Simulation summary

1. WRh4 (I4/m): PBEsol+DMFT γ 16.695 mJ/(mol K²)
2. TiW2CN2 (P3m1): PBEsol+DMFT γ 6.132 mJ/(mol K²)
3. SrCuZn (C2/m): r²SCAN energy above the convex hull 36 meV atom⁻¹, crystal binding energy relative to isolated atoms 2.52 eV/atom, DOS at the Fermi level 0.58 per eV per atom, bare linear specific-heat coefficient γ_b 4.11 mJ/(mol K²), volumetric mass density 5.30 g cm⁻³
4. TaPd2 (I4/mmm): PBEsol+DMFT γ 3.498 mJ/(mol K²)
5. Nb3NiB7 (Cmcm): r²SCAN energy above the convex hull 95 meV atom⁻¹, crystal binding energy relative to isolated atoms 6.71 eV/atom, DOS at the Fermi level 0.33 per eV per atom, bare linear specific-heat coefficient γ_b 8.7 mJ/(mol K²), volumetric mass density 6.83 g cm⁻³
6. La3Au4Si4 (Immm): r²SCAN energy above the convex hull 0.0 meV atom⁻¹, crystal binding energy relative to isolated atoms 4.86 eV/atom, DOS at the Fermi level 0.36 per eV per atom, bare linear specific-heat coefficient γ_b 9.2 mJ/(mol K²), volumetric mass density 9.20 g cm⁻³, ΔE_f with SOC -0.874 eV/atom
7. MgNiP (P4/nmm): PET-OMAD-S (machine-learned potential) wavenumber of the lowest-lying optical phonon at the Brillouin zone centre (negative if imaginary) 128.4 1/cm, average linear thermal expansion coefficient at 300 K 15.84 10⁻⁶/K, linear thermal expansion coefficient perpendicular to the c axis at 300 K 13.66 10⁻⁶/K, linear thermal expansion coefficient parallel to the c axis at 300 K 20.19 10⁻⁶/K, Grüneisen parameter at 300 K 1.856, heat capacity at constant pressure (300 K) 69.48 J/(mol K)
8. BaAl2Cl8 (barium tetrachloroaluminate) (P2/c): r2SCAN+rVV10 constant-volume heat capacity at 50 K 106 J/(mol K), constant-volume heat capacity at 100 K 170 J/(mol K), constant-volume heat capacity at 200 K 224 J/(mol K), constant-volume heat capacity at 298 K 246 J/(mol K), constant-volume heat capacity at 600 K 266 J/(mol K), constant-volume heat capacity at 1000 K 272 J/(mol K)
9. Sc2ReSi2 (P4/mbm): r²SCAN energy above the convex hull 6 meV atom⁻¹, crystal binding energy relative to isolated atoms 5.75 eV/atom, DOS at the Fermi level 0.39 per eV per atom, bare linear specific-heat coefficient γ_b 4.55 mJ/(mol K²), volumetric mass density 6.68 g cm⁻³, ΔE_f with SOC -0.748 eV/atom
10. LiTi3Se6 (P-3m1): r2SCAN+rVV10 energy above the convex hull 14 meV atom⁻¹, crystal binding energy relative to isolated atoms 4.61 eV/atom, DOS at the Fermi level 0.44 per eV per atom, bare linear specific-heat coefficient γ_b 10.5 mJ/(mol K²), volumetric mass density 5.04 g cm⁻³
11. Ca2Zn5Al (Cmcm): r²SCAN energy above the convex hull 52 meV atom⁻¹, crystal binding energy relative to isolated atoms 2.15 eV/atom, DOS at the Fermi level 0.50 per eV per atom, bare linear specific-heat coefficient γ_b 9.36 mJ/(mol K²), volumetric mass density 4.56 g cm⁻³
12. SrPd2SnSb (P4/nmm): r²SCAN energy above the convex hull 0.0 meV atom⁻¹, crystal binding energy relative to isolated atoms 3.98 eV/atom, DOS at the Fermi level 0.46 per eV per atom, bare linear specific-heat coefficient γ_b 5.45 mJ/(mol K²), volumetric mass density 7.77 g cm⁻³, ΔE_f with SOC -0.810 eV/atom
13. SrMg2Pd (Cmcm): r²SCAN constant-volume heat capacity at 50 K 37.6 J/(mol K), constant-volume heat capacity at 100 K 70.4 J/(mol K), constant-volume heat capacity at 200 K 90.4 J/(mol K), constant-volume heat capacity at 298 K 95.2 J/(mol K), constant-volume heat capacity at 600 K 98.8 J/(mol K), constant-volume heat capacity at 1000 K 99.2 J/(mol K)
14. a-ZnO-SnO2 (25 mol% SnO2, balance ZnO): r2SCAN+rVV10 (remark: a learned potential made the glass) phonon contribution to the entropy at 300 K 2.72 k_B per atom, zero-point energy per atom 60.5 meV atom⁻¹
15. InTi3Se6 (P-3m1): r2SCAN+rVV10 energy above the convex hull 41 meV atom⁻¹, crystal binding energy relative to isolated atoms 4.54 eV/atom, DOS at the Fermi level 0.37 per eV per atom, bare linear specific-heat coefficient γ_b 8.6 mJ/(mol K²), volumetric mass density 5.43 g cm⁻³
16. Fe3NiSi4 (R3), P = 7.5 GPa: PBEsol+DMFT γ 32.728 mJ/(mol K²)